Computed values

Rb2LaCeSe4 [P2/m] by HSE06 -> calculated energy gap 3.01 eV
samarium cobalt germanide (SmCoGe) [P4/nmm, No. 129] by N12 (remark: doubtful: it includes the strain energy of another functional's geometry) -> formation energy -0.60 eV atom⁻¹
Al3AuCuNiZr3 [P-6, No. 174] by r²SCAN -> resistivity–mean free path product along the worst axis 59.5 ×10⁻¹⁶ Ω m²
barium gold indium germanide (BaAu2InGe) [P4/nmm, No. 129] by r²SCAN (remark: metallic, and in good metals electrons carry most of the heat) -> bulk modulus divided by modulus of rigidity 2.65, longitudinal acoustic velocity 3.24 km/s, vt 1.63 km/s, mean sound velocity vm 1.82 km/s, Debye temperature 188 K, theoretical minimum κL 0.43 W/mK